Simulation summary

Y2Co2Pd (I4/mmm) by PBEsol → density ρ 7.25 g/cm^3, energy relative to the most stable decomposition products 271 meV per atom, density of states at the Fermi level 0.84 per eV per atom
monoclinic ordered SnTe0.5S1.5 (C2/m, monoclinic), missing Sn atom, site 4i at 0.25 0 0.5 by HSE06 → charge-state transition level (+1/+2) referenced to the VBM 0.72 eV, charge-state transition level (+1/+2) under the CBM 0.34 eV
B-ditantalum pentoxide, Pt interstitial by r2SCAN with HSE06 band edges (remark: further charges may be stable) → charge-state transition level (+4/+5) referenced to the VBM 0.40 eV, charge-state transition level (+4/+5) under the CBM 4.29 eV, charge-state transition level (+2/+4) referenced to the VBM 2.46 eV, charge-state transition level (+2/+4) under the CBM 2.24 eV, charge-state transition level (0/+2) referenced to the VBM 2.76 eV, charge-state transition level (0/+2) under the CBM 1.94 eV
orthorhombic MnV2O5 (Cmcm, orthorhombic) by r2SCAN+U → maximum local moment m_max 3.94 μ_B, J_s 0.00 T, energy gain of the FM state over the most stable alternative spin configuration -12 meV per magnetic atom
V2B3 (Cmcm) by r2SCAN → V-projected mean phonon frequency 303 1/cm, B-projected mean phonon frequency 661 1/cm
monoclinic Ag2Mg3F8 (C2/m, monoclinic) by r2SCAN → average on-site IFC (Ag) 59 N/m, average on-site IFC (Mg) 201 N/m, average on-site IFC (F) 109 N/m
monoclinic LaFe2Br8 (Cm, monoclinic) by r2SCAN+U+rVV10 shifted to the HSE06 gap → n (E ∥ b, λ = 589 nm) 2.15, refractive index at 589 nm in a direction 18° from the a axis 2.14, n (λ = 589 nm, E at 12° to c) 2.32
anhydrite (anhydrous calcium sulfate), at 300 K by r2SCAN → volumetric specific heat at constant volume 2.15 MJ/(m³ K)
hexagonal Y10Ge3As3 (P-62m, hexagonal) by r2SCAN (remark: metallic, and in good metals electrons carry most of the heat) → B/G 1.49, v_l 5.09 km/s, transverse acoustic velocity 3.03 km/s, mean acoustic wave velocity 3.36 km/s, characteristic Debye temperature Θ 344 K, κ_L,min 0.73 W/(m K)
orthorhombic GeSbSe (Pnna, orthorhombic) by r2SCAN+rVV10 → DOS effective mass m*_DOS (holes) 3.9 m0, N_v at 300 K 1.9e+20 per cm³, VB1–VB2 splitting 0.00 eV
rhombohedral ordered Ga0.6In0.4As0.8Sb0.2 (R3m, rhombohedral) by HSE06 → calculated band gap 0.0 eV
tetragonal Pb9TiO11 (P4, tetragonal), CB electrons by r2SCAN+SOC → Seebeck coefficient (1e+18 cm⁻³ doping, 600 K) -530 μV/K, Seebeck coefficient (1e+19 cm⁻³ doping, 600 K) -336 μV/K, Seebeck coefficient (1e+20 cm⁻³ doping, 600 K) -165 μV/K, Seebeck coefficient (1e+21 cm⁻³ doping, 600 K) -58 μV/K
V4MnFe3 (P-4m2), (110) surface by r2SCAN → specific surface energy 2.6 J m⁻²
tetragonal Ga2GeSe (I-42d, tetragonal), missing Ga atom by HSE06 → charge-state transition level (-1/+1) referenced to the VBM 0.36 eV, charge-state transition level (-1/+1) under the CBM 0.84 eV
orthorhombic BiScS3 (Fddd, orthorhombic), neutral missing Bi atom by r2SCAN+rVV10 → change in net spin moment caused by a single vacancy 0.00 μ_B
monoclinic cupric molybdate (P2/c, monoclinic) by r2SCAN+U → Curie–Weiss θ -3.1 K
orthorhombic zirconium disulphide (Cmc21, orthorhombic) by r2SCAN+rVV10 → cell volume per atom 23 Å3/atom
triclinic GaPOS3 (P1, triclinic), -2.4% uniaxial strain along [001] by PBEsol → lowest zone-center optical phonon frequency (negative if imaginary) 90.93 1/cm, direction-averaged optical dielectric constant 5.075, directionally averaged long-wavelength refractive index 2.253
orthorhombic CaNi5As2 (Immm, orthorhombic) by r2SCAN → shear modulus μ 58.2 GPa, Young's modulus of elasticity 153 GPa, lateral contraction ratio ν 0.31, density ρ 7.21 g/cm^3, hydrostatic bulk modulus 135 GPa, Ranganathan–Ostoja-Starzewski anisotropy index 0.58
monoclinic PdCrBr6 (C2/m, monoclinic) by r2SCAN+U+rVV10 → energy above the ground-state hull 104 meV per atom, density ρ 4.80 g/cm^3
tetragonal VFePd6 (P4/mmm, tetragonal) by r2SCAN → bulk elastic modulus 187 GPa
La2Ti2SiO9 (C2/m), Ti vacancy, site 4g at 0 0.24 0 by r2SCAN with HSE06 band edges → no. of unpaired e⁻ (charge -4) 0.00
hexagonal TiWS2Te2 (P-6m2, hexagonal), +2% uniaxial strain along [11-20] by HSE06 → calculated band gap 0.0 eV
monoclinic C14H16B2F4N4 (P21/c, monoclinic) by r2SCAN+SOC → spin-splitting energy ΔE (VB) 0.00 meV, spin-splitting coefficient α_VB 0.00 eV Å, conduction band spin-splitting energy 0.00 meV, conduction-band spin-splitting coefficient α 0.00 eV Å
orthorhombic Y2Fe4RhB4 (Fmmm, orthorhombic) by r2SCAN → worst-axis ρ_0λ 38.5 ×10⁻¹⁶ Ω m², degree of transport spin polarisation 5 %
orthorhombic Al2GeO5 (Cmcm, orthorhombic) by r2SCAN → formation energy from the elements -2.7 eV/atom
orthorhombic V2NiRh3 (Cmmm, orthorhombic) by r2SCAN → worst-axis ρ_0λ 13.5 ×10⁻¹⁶ Ω m², degree of transport spin polarisation 5 %
triclinic La5MnOs3O16 (P-1, triclinic) by r2SCAN+U → abs(m_spin) on Mn (SOC) 4.12 μ_B
tetragonal ordered Cd0.5Zn0.5O (I-42d, tetragonal), neutral missing Zn atom, 32-atom cell by N12-SX → calculated width of the largest electronic gap close to E_F 0.711 eV, calculated HOMO-LUMO gap 0.491 eV, total magnetic moment per cell 2 μ_B, max. atomic spin moment m_s 0.406 μ_B
TcP3(100) (Pnma) on top of MgF2(110) (P42/mnm) by r2SCAN+rVV10 with HSE06 band edges → VBO (TcP3 − MgF2) 5.81 eV, CBO (TcP3 − MgF2) -2.87 eV
ferroelectric orthorhombic hafnium(IV) oxide, substitutional Sr impurity at the Hf site complexed with a substitutional Sr impurity at the Hf site by HSE06 (remark: the host may rearrange around Sr_Hf–Sr_Hf(+2); the host may rearrange around Sr_Hf(+2)) → binding energy E_b (positive = bound) for Fermi level at the host's own trapped hole's level -0.40 eV
triclinic BaAl2SiS6 (P1, triclinic) by r2SCAN (remark: signs depend on the cell's orientation) → linear electro-optic coefficient r13 0.62 pm/V, linear electro-optic coefficient r31 0.51 pm/V, linear electro-optic coefficient r41 0.46 pm/V, linear electro-optic coefficient r52 0.42 pm/V, linear electro-optic coefficient r63 0.40 pm/V, linear electro-optic coefficient r53 0.35 pm/V